{"formula": "Sb3 Sc1 Se1 Te5", "sg": "Pm", "xc": "HSE06+D3(BJ)", "unit cell volume [Å³]": 291.1, "number of atoms in the cell": 10, "volume per atom [Å³]": 29.11}
{"formula": "Cs2 Rb1 Te2", "sg": "C2/m", "xc": "r2SCAN+rVV10", "unit cell volume [Å³]": 1010, "number of atoms in the cell": 20}
{"formula": "Cd2 Se1 Te5 Zn4", "sg": "Cm", "xc": "HISS", "unit cell volume (Z = 2) [Å³]": 707.0}
{"formula": "hexagonal lanthanum oxide", "xc": "revTPSS", "unit cell volume [Å³]": 81.47, "number of atoms in the cell": 5}